Computed values

[PET-MAD-S 1.6 (machine-learned potential)] MoPtAl2 (space group P4/mmm) (remark: doubtful: it relaxed to a cell whose proportions differ from the given one's by over 8%): lowest optical phonon at the zone centre (negative if imaginary) = 111.4 cm⁻¹
[r2SCAN+rVV10] CrPSe4 (space group C2/m): net moment = 0.43 μB per atom
[r2SCAN] ScMn2 (space group Cmcm), (001) surface, terminated by half a plane of Mn, with Sc beneath: tensile surface stress averaged over directions = 0.6 N/m
[PET-MAD-S 1.6 (machine-learned potential)] HgMoF6 (space group P63/mmc) (remark: doubtful: it includes the strain energy of another functional's geometry): energy of formation = -2.32 eV per atom
[r2SCAN and r2SCAN+rVV10] SrBi2O(BO3)2 (space group P63/m): electronic permittivity = 4.59, ionic permittivity = 19.2, refractive index = 2.14, birefringence = 0.117, reflectance below the gap = 0.132, electronic polarisability = 19.9 Å³ per formula unit
[r2SCAN+rVV10] a-Si–Al–O–N (24 at.% Si, 16.7 at.% Al, 31.4 at.% O and 27.8 at.% N) (remark: a learned potential made the glass; this method failed its lab check; its conductivities tend to be low): Allen-Feldman thermal conductivity (100 K) = 0.498 W/(m K), Allen-Feldman thermal conductivity (150 K) = 0.789 W/(m K), Allen-Feldman thermal conductivity (200 K) = 1.01 W/(m K), Allen-Feldman thermal conductivity (250 K) = 1.17 W/(m K), Allen-Feldman thermal conductivity (400 K) = 1.46 W/(m K), Allen-Feldman thermal conductivity (500 K) = 1.56 W/(m K)
[r2SCAN] Cr3N (space group P6322), (11-20) surface, 9.2 Å film: mean distance to the nearest neighbour = 1.886 Å, distance between the film's outermost nuclei = 8.120 Å, shortest distance between two atoms = 1.829 Å
[HSE06+D3] CO2 (space group R-3m): calculated smallest direct gap = 9.072 eV, median energy of the optical transitions = 11.52 eV
[r2SCAN] WMn2B2 (space group Amm2): density = 10.32 g/cm³, energy above competing phases = 78 meV/atom, cohesive energy = 5.69 eV/atom, states at Fermi level = 0.36 per eV per atom
[r2SCAN] β-BaHf(PO4)2: electron density of states mass = 0.81 m_e, effective density of conduction states at 300 K = 1.8e+19 per cm³, distance to the next conduction band = 0.64 eV, hole mass = 6.4 m_e, hole density of states mass = 15 m_e, effective density of valence states at 300 K = 1.4e+21 per cm³
[r2SCAN] KSbP2S6 (space group P21): bulk modulus = 15 GPa
[r2SCAN] Ti2B3 (space group Cmcm): shear modulus = 236 GPa, Young's modulus = 534 GPa